crystal, symmetry, theory, result
Li2Mg4Ag2Si3, Immm, r²SCAN, volume of the conventional unit cell 386.5 Å³; number of atoms in the cell 22
titanium tin silicide TiSnSi, Pm, r²SCAN, unit-cell volume (78 atoms) 1726 Å³; volume per atom 22.13 Å³
Rb2InBiBr4Cl2, P1, HSE06, volume of the conventional unit cell 395.9 Å³; number of atoms in the cell 10
rubidium copper uranium sulfide RbCuUS4, P-1, r²SCAN, volume of the unit cell (Z = 4) 681.8 Å³